Calculated properties

Task: estimate the r2SCAN + spin-orbit coupling result for holes in orthorhombic rhodium silicide (remark: The undoped crystal's own electrons and holes change the coefficient by 10 μV/K or more up to 10²¹ per cm³ at 300 K, up to 10²¹ at 600 K and up to 10²¹ at 900 K, and the second set's often at heavier doping and lower temperature too. Those values, of which some even have their sign reversed, hang on the overlap, and on giving electrons and holes the same relaxation time. HSE06 gives these bands no gap).
Answer: thermopower at 900 K for a doping level of 1e+18 cm⁻³ -20 μV/K, thermopower at 900 K for a doping level of 1e+19 cm⁻³ -20 μV/K, thermopower at 900 K for a doping level of 1e+20 cm⁻³ -19 μV/K and thermopower at 900 K for a doping level of 1e+21 cm⁻³ -11 μV/K

Task: estimate the r²SCAN result for MgSnTeO6 in P321.
Answer: one-dimensional rms displacement of Mg atoms at 0 K 0.052 Å, one-dimensional rms displacement of Sn atoms at 0 K 0.030 Å, one-dimensional rms displacement of Te atoms at 0 K 0.028 Å and one-dimensional rms displacement of O atoms at 0 K 0.052 Å

Task: estimate the r2SCAN+rVV10 result for a film of tetragonal Si3Ge(112) [diamond structure (110)] on orthorhombic GdAlO3(001).
Answer: work per unit area to separate the interface into two free surfaces 2.01 J m⁻², minimum distance across the interface d_min 1.77 Å and interface dipole Δ 2.27 eV

Q: What does r²SCAN give for intermetallic Li2Au4AlSn in R-3m?
A: The C_abs/V of a small sphere in water (400–700 nm) is 12 μm²/μm³ and the C_abs/V of a small sphere in water (700–1350 nm) is 3.2 μm²/μm³.

Q: What does r²SCAN give for Sc8N7 in Fm-3m?
A: The magnetic moment is 0.0 μ_B/atom.

Q: What does phonons at Γ and the response to a field (r2SCAN) give for CsSbTeO6 in Imma (temperature: 300, bands: hse06, carriers: electrons, doping: 19)?
A: The static dielectric constant used in AMSET is 10.3 and the ħω_po is 45 meV.

Q: What does r2SCAN shifted to the HSE06 gap give for the terbium thulium silver oxide TbTmAg2O4 in P-3m1?
A: The n_∞ is 2.07, the high-frequency dielectric constant ε_∞ is 4.29, the n at 589 nm is 2.14, the zero-frequency electronic birefringence Δn(0) is 0.071, the refractive-index anisotropy at 589 nm is 0.092 and the constringence is 21.

Task: estimate the r2SCAN+U result for the cesium chromium plutonium oxide Cs2CrPu3O12 in C2/m.
Answer: calculated band gap 1.0 eV